otavite (cadmium carbonate) in R3̄c; an optimally tuned hybrid (PBE-based, with a spin-orbit correction); calculated E_g^dir − E_g (optimally tuned hybrid) 0.82 eV
gamma-lithium beryllium silicate; an optimally tuned hybrid (PBE-based); calculated E_g^dir − E_g (optimally tuned hybrid) 0.00 eV; optimally tuned short-range exact-exchange fraction 37.1 %; spatial spread of the Wannier orbital on which the hybrid functional is tuned 0.83 Å²